First-principles data

* CuPt-ordered InGaAs<sub>2</sub> (R3m), temperature: 300: Boltzmann equation in r2SCAN+rVV10 isotropically averaged lattice contribution to the thermal conductivity at 300 K (vdW-corrected r2SCAN) 19.5 W/(m·K), 300 K lattice thermal conductivity (LTC) in the lowest-κ direction from r2SCAN Boltzmann transport calculations 17.61 W/(m·K), ratio of κ<sub>L</sub> in the most conductive direction to that in the least conductive at 300 K (Boltzmann transport, r²SCAN) 1.16, average phonon broadening relative to mode frequency at 300 K from the BTE with the r2SCAN functional 0.80 %, proportion of κ<sub>L</sub> due to wave-like phonon tunnelling at 300 K (Boltzmann equation, r2SCAN) 0.34 % [experiment: In0.5Ga0.5As (alloy, F-43m): thermal conductivity = 0.05 W/(cm K) (polycrystal, lattice part, minimum of the alloy series)]
* zinc gallium tin phosphide (ZnGa<sub>2</sub>SnP<sub>4</sub>) (I-4), temperature: 300: Boltzmann equation in r2SCAN+rVV10 isotropically averaged lattice contribution to the thermal conductivity at 300 K (vdW-corrected r2SCAN) 48.9 W/(m·K), 300 K lattice thermal conductivity (LTC) in the lowest-κ direction from r2SCAN Boltzmann transport calculations 47.59 W/(m·K), ratio of κ<sub>L</sub> in the most conductive direction to that in the least conductive at 300 K (Boltzmann transport, r²SCAN) 1.04, average phonon broadening relative to mode frequency at 300 K from the BTE with the r2SCAN functional 0.40 %, proportion of κ<sub>L</sub> due to wave-like phonon tunnelling at 300 K (Boltzmann equation, r2SCAN) 0.14 %